{"compound": "Sr₂NiTeO₆", "space_group": "Fm-3m", "method": "GW (G₀W₀@r2SCAN)", "quasi-particle pole strength at the valence band top": 0.74, "QP renormalization factor Z_CBM": 0.82}